orthorhombic BaAl₂Si₂ (No. 63) was studied in r2SCAN + SOC (remark: The undoped crystal's own electrons and holes change the coefficient by 10 μV/K or more up to 10²¹ per cm³ at 300 K, up to 10²¹ at 600 K and up to 10²¹ at 900 K, and the second set's often at heavier doping and lower temperature too. Those values, of which some even have their sign reversed, hang on the overlap, and on giving electrons and holes the same relaxation time. r2SCAN can close a real gap), where its undoped Seebeck coefficient with scattering by density of states (300 K) equals 11 μV/K and its undoped Seebeck coefficient with scattering by density of states (900 K) equals 5 μV/K.

monoclinic Ca₂NiP₂ (No. 12) was studied in r2SCAN (remark: metallic, and in good metals electrons carry most of the heat), where its bulk over shear modulus equals 1.63, its longitudinal sound speed equals 6.34 km/s, its transverse sound speed equals 3.68 km/s, its mean sound speed equals 4.09 km/s, its Debye temperature equals 451 K and its minimum lattice thermal conductivity equals 1.0 W/(m K).

The (112) surface of Ag6SiO4(SO4) (I41/amd) (ending in Ag over AgO) was studied in r2SCAN, where its tensile surface stress averaged over directions equals -0.6 N/m.

Within r2SCAN, monoclinic MnFeNi₄ (No. 12) (remark: metallic, and in good metals electrons carry most of the heat) is found to have a bulk over shear modulus of 2.36, a longitudinal sound speed of 5.82 km/s, a transverse sound speed of 3.03 km/s, a mean sound speed of 3.39 km/s, a Debye temperature of 450 K and a minimum lattice thermal conductivity of 1.3 W/(m K).

orthorhombic TaWMo₄ (No. 65) was studied in PBEsol, where its lattice constant a equals 4.462 Å, its lattice constant b equals 9.482 Å, its lattice constant c equals 4.456 Å, its density equals 13.19 g/cm³ and its mean distance to the nearest neighbour equals 2.722 Å.

In3Ga5P2As6 (R3m) (at 2 GPa) was studied in r2SCANh+SOC, where its calculated smallest direct gap equals 0.843 eV.

Within r2SCAN+U, monoclinic NaCoZr₂F₁₁ (No. 12) is found to have an electron mass (at 5° from a) of 13 m_e and an electron mass (along b) of 24 m_e.

monoclinic ordered Ba₀.₇₅Sr₀.₂₅PdTe (No. 5) ((010) in-plane biaxial strain of +0.75%) was studied in PBEsol (remark: doubtful: the gap is so narrow that the bands may be inverted), where its hole mass (harmonic mean over directions) equals 0.170 m_e.

LiCm(CO3)2 (C2/c) was studied in r2SCAN, where its field gradient Vzz (Li) equals -0.122 ×10²¹ V/m², its field gradient's asymmetry (Li) equals 0.30, its quadrupole coupling size (Li) equals 0.118 MHz, its highest NQR line (Li) equals 0.060 MHz, its field gradient Vzz (C) equals 3.06 ×10²¹ V/m² and its field gradient's asymmetry (C) equals 0.05.

Within r2SCAN, orthorhombic Mg₆AlSn (No. 38) is found to have an interband ε2 (0.5 eV) of 139, an interband ε2 (0.75 eV) of 106, an interband ε2 (1 eV) of 80, an interband ε2 (1.25 eV) of 59, an interband ε2 (1.5 eV) of 41 and an interband ε2 (2 eV) of 19.

L10 PdAg was studied in r2SCAN, where its formation energy equals -0.1 eV per atom.

LaPa3C4 (P4/mmm) was studied in r2SCAN+rVV10, where its volume equals 17 Å³ per atom.

D022 VPt₃ (uniaxially strained by -0.75% along [110]) was studied in r2SCAN, where its mean transverse strain equals 0.194 %.

Within HSE06 + SOC, electrons in monoclinic SnTaO₃ (No. 5) is found to have a Seebeck coefficient at 900 K (doping 1e+18 per cm³) of -84 μV/K, a Seebeck coefficient at 900 K (doping 1e+19 per cm³) of -101 μV/K and a Seebeck coefficient at 900 K (doping 1e+20 per cm³) of -87 μV/K.

Within DD-RSH-CAM, Sn substituting for C (Sn(C)) in 4H-SiC (on the 2b lattice site, (x, y, z) = (1/3, 2/3, 0.44)) is found to have an emission width at 300 K (electron capture at charge +1) of 0.44 eV.

Within PBEsol+DMFT, tetragonal MnAg₂ (No. 129) (lattice fixed to that of TiAg₂) is found to have a largest lasting moment of a d shell in the paramagnet of 3.692 μB and a largest instantaneous moment of a d shell of 3.813 μB.

Within r2SCAN, orthorhombic SrNiPuS₃ (No. 63) is found to have a calculated band gap of 0.0 eV.

Within r2SCAN+rVV10, monoclinic Ba₄BiAsBr₂ (No. 10) is found to have a formation energy of -1.8 eV per atom.

Holes in rhombohedral Lu₂CCl₂ (No. 166) was studied in r2SCAN + SOC (remark: The undoped crystal's own electrons and holes change the coefficient by 10 μV/K or more up to 10¹⁹ per cm³ at 900 K, and the second set's often at heavier doping and lower temperature too. Those values hang on the gap, and on giving electrons and holes the same relaxation time. r2SCAN usually makes a gap too narrow. HSE06 gives these bands a gap of 1.68 eV), where its Seebeck coefficient at 300 K (doping 1e+18 per cm³) equals 700 μV/K, its Seebeck coefficient at 300 K (doping 1e+19 per cm³) equals 503 μV/K, its Seebeck coefficient at 300 K (doping 1e+20 per cm³) equals 309 μV/K and its Seebeck coefficient at 300 K (doping 1e+21 per cm³) equals 153 μV/K.

amorphous As14Te54S32 was studied in r2SCAN+rVV10 (remark: a learned potential made the glass), where its harmonic heat capacity (500 K) equals 0.272 J/(g K) and its harmonic heat capacity (600 K) equals 0.274 J/(g K).

orthorhombic AgSbTeO₆ (No. 74) was studied in r2SCAN, where its formation energy equals -1.1 eV per atom.

Within r2SCAN+rVV10, C5H3Cl2HgI2N (C2/c) is found to have an energy above hull of 257 meV/atom, a cohesive energy of 4.15 eV/atom, a density of 3.75 g/cm³ and a formation energy with spin-orbit coupling of -0.109 eV/atom.

Within r2SCAN+rVV10, tetragonal Cu₂MgSnTe₄ (No. 82) (300 K) is found to have a lattice thermal conductivity within one 100 nm grain (a) of 3.0 W/(m K), a lattice thermal conductivity within one 100 nm grain (b) of 3.0 W/(m K) and a lattice thermal conductivity within one 100 nm grain (c) of 2.6 W/(m K).

Within r2SCAN, monoclinic Na₃Mg₂P₅O₁₆ (No. 13) is found to have a rms displacement at 298 K (Na, a) of 0.112 Å, a rms displacement at 298 K (Na, b) of 0.135 Å, a rms displacement at 298 K (Na, c) of 0.134 Å, a rms displacement at 298 K (Mg, a) of 0.083 Å, a rms displacement at 298 K (Mg, b) of 0.086 Å and a rms displacement at 298 K (Mg, c) of 0.082 Å.